First-principles data

formula; symmetry; case; theory; static frequency of the lowest optical mode at Γ at 300 K by SCPH in a learned potential [cm⁻¹]
AgPr3Cu2Cl12; P-6; temperature: 300; PET-OMat, anharmonic (SCPH), static frequency at 300 K, on a structure that the potential relaxed and DFT didn't; 34
LiYSe2; R-3m; temperature: 300; PET-OMAD, anharmonic (SCPH), static frequency at 300 K (on a structure that the potential relaxed and DFT didn't); 123
KMgBr3; P6_3/m; temperature: 300; PET-OMAD, anharmonic (SCPH), static frequency at 300 K (on a structure that the potential relaxed and DFT didn't); 14
PbSnS3; Pnma; temperature: 300; PET-MAD, anharmonic (SCPH), static frequency at 300 K, on a structure that the potential relaxed and DFT didn't; 27